Calculated properties

According to r2SCAN with HSE06 band edges, a magnesium atom occupying a neodymium lattice site in β-RbNdMo2O8 (Δμ at the growth limit of lowest defect ΔHf) has a defect formation energy of the +1 charge state for EF at the valence band edge of 1.69 eV, a defect formation energy of the 0 charge state for EF at the valence band edge of 1.88 eV and a defect formation energy of the -1 charge state for EF at the valence band edge of 3.45 eV.
At the DD-r2SCANH with spin-orbit coupling level, Cu(N2)(AsF6) (space group P212121) shows a theoretical band gap Eg of 7.7 eV.
According to r²SCAN, PtGe2 (space group #58) has an ωp (E ∥ a) of 3.9 eV, a plasma frequency along the b axis of 5.2 eV and a plasma frequency ωp along c of 3.8 eV.
According to r²SCAN, RbTlHg2F8 (space group #10) has an E_form of -2.0 eV/atom.
According to r2SCAN+rVV10, C12H12AgK5N2O22S4 (space group P-1) has an oxygen 2p occupation number per atom of 4.8, a mean energy of the filled oxygen 2p states measured from the valence band edge of -3.63 eV, a nitrogen 2p occupation number per atom of 1.9, a mean energy of the filled nitrogen 2p states measured from the valence band edge of -8.02 eV, a hydrogen 1s occupation number per atom of 0.5 and a mean energy of the filled hydrogen 1s states measured from the valence band edge of -6.90 eV.
According to r2SCAN+rVV10, RaAl2Cl8 (space group #13) has an aluminum 3p occupation number per atom of 1.5, a chlorine 3p occupation number per atom of 5.5 and a mean energy of the filled chlorine 3p states measured from the valence band edge of -1.30 eV.
According to r²SCAN, CoSn2 (space group C2/m) has a size of the spin moment per cobalt atom with spin-orbit interaction included of 1.11 Bohr magnetons and a spin contribution to the total magnetic moment with SOC of 0.88 μB per formula unit.
According to r2SCAN+rVV10, Cs2KNbBr6 (space group #12) has a mean atomic volume of 36 Å3/atom.
According to r²SCAN, Mg4InSn3 (space group #47) has an ε″ (interband, 0.5 eV) of 61, an ε″ (interband, 0.75 eV) of 41, an ε″ (interband, 1 eV) of 19, an ε″ (interband, 1.25 eV) of 9.2, an ε″ (interband, 1.5 eV) of 6.7 and an ε″ (interband, 2 eV) of 20.
According to r²SCAN, Zr6Ir7Ga16 (space group #225) has an intraband plasma frequency of 2.35 eV, a Fermi-surface rms average of vF of 2.58 ×10⁵ m/s and an electrical resistivity times electron MFP of 25.1 ×10⁻¹⁶ Ω m².
According to r²SCAN, Np-237 Moessbauer spectrometry of Rb4CaNp3O12 (space group #229) has a δ(Np) relative to NpAl2 of -59 mm/s.
At the r²SCAN level, ordered LaNiSb0.5As0.5 (space group #187) shows a reflectance at 450 nm of 36 %, a reflectance at 550 nm of 43 %, a reflectance at 633 nm of 48 % and a reflectance at 650 nm of 48 %.